crystal  space group  theory  remark  result
Ba6Cr5O15  R32, no. 155  PBE+U  -  volume of the unit cell (hexagonal axes, Z = 3) 1179 Å³
Ca5N2SSe  Cm, no. 8  HSE06  -  volume of the unit cell (Z = 2) 385.0 Å³
HfAg3C  Pm-3m  MACE-MPA-0 (machine-learned potential)  -  volume of the unit cell (5 atoms) 83.77 Å³; volume per atom 16.75 Å³
Ge2I4Te3  R-3m, no. 166  r2SCAN+D4  -  volume of the unit cell (hexagonal axes) 969.6 Å³; number of formula units Z 3
Cl3MgTl  P6_3/mmc, no. 194  r2SCAN+rVV10  -  volume of the unit cell (30 atoms) 733.2 Å³
CsKSF6  P312  SevenNet-l3i5 (machine-learned potential)  -  volume of the unit cell (9 atoms) 202.4 Å³; volume per atom 22.49 Å³
AgAuSr  P-1, no. 2  HISS  -  volume of the unit cell (Z = 2) 154.3 Å³
Bi2La4O9  P1, no. 1  r2SCANh  -  volume of the unit cell (15 atoms) 297.1 Å³
Al5P4Sb  R3m, no. 160  PET-MAD-S 1.6 (machine-learned potential)  -  volume of the unit cell (hexagonal axes) 663.4 Å³; number of formula units Z 3
AgInBi2  P-6m2  PBEsol  -  volume of the unit cell 222.0 Å³; number of atoms in the cell 8; volume per atom 27.75 Å³
C15H15Br2Cu2N3O3  P-1, no. 2  r2SCAN+rVV10  -  volume of the unit cell (80 atoms) 815.2 Å³
AlLiO8Se2  P-4, no. 81  r2SCAN  -  volume of the unit cell 192.5 Å³; number of formula units Z 1
CaCu2O2  I41/amd  SevenNet-l3i5 (machine-learned potential)  -  volume of the unit cell 269.9 Å³; number of formula units Z 4
As4Ga3In3Sb2  Cm, no. 8  PBEsol  -  volume of the unit cell (Z = 2) 656.7 Å³
GaKO2  Pna2_1, no. 33  r2SCAN+rVV10  -  volume of the unit cell 240.6 Å³; number of atoms in the cell 16
Se2TlY  P6_3/mmc, no. 194  r2SCAN+rVV10  -  volume of the unit cell (8 atoms) 228.3 Å³
In3Mg2Sc  Cmmm, no. 65  MACE-MPA-0 (machine-learned potential)  -  volume of the unit cell (12 atoms) 271.4 Å³; volume per atom 22.62 Å³
Br6CaCdInNa  R3, no. 146  MACE-MPA-0 (machine-learned potential)  -  volume of the unit cell (hexagonal axes, 30 atoms) 1001 Å³
ordered MgIn0.75Ga0.25  P4/mmm, no. 123  r2SCAN  -  volume of the unit cell 172.6 Å³; number of atoms in the cell 8; volume per atom 21.58 Å³
Al2GeMgN4  I-42m, no. 121  HSE06  -  volume of the unit cell 176.0 Å³; number of formula units Z 2
CuZr8  I4/mmm, no. 139  PBEsol  -  volume of the unit cell (Z = 2) 377.0 Å³; volume per atom 20.95 Å³
CaSr3S4  Cmmm  PET-OMat-S+D3(BJ) (machine-learned potential)  -  volume of the unit cell 412.0 Å³; number of formula units Z 2
AlSb  Pmmn, no. 59  PBE  doubtful: it relaxed to a cell whose proportions differ from the given one's by over 8%  volume of the unit cell 103.1 Å³; number of formula units Z 2
CdLaPt4  Cmmm, no. 65  r2SCAN  -  volume of the unit cell (Z = 2) 234.0 Å³
Ti4C2TeSe3  Amm2  optB88-vdW  -  volume of the unit cell 417.9 Å³; number of formula units Z 2; volume per atom 20.90 Å³
Hg2P4PbSn  I-4, no. 82  r2SCAN+SOC  -  volume of the unit cell (16 atoms) 415.7 Å³; volume per atom 25.98 Å³
HfO2  P42/nmc  PBE  -  volume of the unit cell (6 atoms) 66.79 Å³
rhombohedral LaMnO3  -  MACE-MPA-0 (machine-learned potential)  -  volume of the unit cell (hexagonal axes) 375.9 Å³; number of atoms in the cell 30
cubic KO3Ta  -  HSE06  -  volume of the unit cell (Z = 1) 63.35 Å³
CaI12Mn5  C2/m, no. 12  r2SCAN+U+rVV10  -  volume of the unit cell (36 atoms) 1260 Å³
O8Sb6Se  R-3, no. 148  HSE06  -  volume of the unit cell (hexagonal axes, Z = 3) 828.5 Å³; volume per atom 18.41 Å³
Sn2Nb2Se4Cl3  R3  optB86b-vdW  -  volume of the unit cell (hexagonal axes) 1746 Å³; number of formula units Z 6; volume per atom 26.46 Å³